First-principles data

With DFT (PBEsol), we obtain for rock-salt zirconium(III) nitride a unit-cell volume (8 atoms) of 94.29 Å³.
Calculations on GeAs4 (space group R-3m, no. 166) with vdW-DF3-opt2 yield a unit cell volume (hexagonal axes, Z = 3) of 299.4 Å³ and a volume per atom of 19.96 Å³.
With EAM (force field), we obtain for Fe2PtNi9 (space group P4/mmm, no. 123) a unit cell volume of 133.9 Å³ and a number of formula units Z of 1.
Calculations on Cd4Ga6O12S (space group I-43m) with DFT (r2SCAN) yield a cell volume V of 746.1 Å³ and a number of formula units Z of 2.
Calculations on Fe2Al3 (space group I4/mmm) with N12 yield a unit cell volume (10 atoms) of 118.5 Å³.
Calculations on Bi3Sb5 (space group R3m) with PBE+D3(BJ) yield a volume of the conventional unit cell (hexagonal axes, Z = 3) of 774.1 Å³.
Calculations on Au3Ag (space group I4/mmm, no. 139) with DFT (r2SCAN) yield a conventional cell volume of 139.7 Å³ and a number of atoms in the cell of 8.
Calculations on IrCuZnGa (space group I-4m2) with DFT (LDA) yield a unit cell volume (Z = 2) of 102.4 Å³ and a volume per atom of 12.81 Å³.
Calculations on RbBrCl2 (space group R-3m, no. 166) with hybrid DFT (HSE06) yield a unit cell volume (hexagonal axes) of 388.2 Å³ and a number of atoms in the cell of 12.
With DFT (PBEsol), we obtain for Mg2SSe (space group I-42d, no. 122) a unit cell volume of 388.6 Å³, a number of formula units Z of 4 and a volume per atom of 24.29 Å³.
Calculations on NaBiSn2Te4 (space group P2/m, no. 10) with r2SCAN+rVV10 yield a unit-cell volume of 252.6 Å³, a number of formula units Z of 1 and a volume per atom of 31.58 Å³.
With hybrid DFT (HSE06), we obtain for CaBePH (space group P3m1) a cell volume V (4 atoms) of 53.96 Å³.
Calculations on beta-tellurium(VI) oxide with r2SCANh yield a cell volume (hexagonal axes) of 273.6 Å³, a number of formula units Z of 6 and a volume per atom of 11.40 Å³.
With SevenNet-0+D3(BJ) (machine-learned potential), we obtain for SiCO4 (space group P63mc, no. 186) a unit cell volume (12 atoms) of 163.3 Å³.
With PET-MAD-S 1.6 (machine-learned potential), we obtain for Ni2Al (space group Cmc21, no. 36) a volume of the conventional unit cell (Z = 4) of 139.7 Å³.
Calculations on NaY2GaSe4 (space group C2/m, no. 12) with r2SCAN+rVV10 yield a volume of the unit cell (Z = 2) of 410.4 Å³.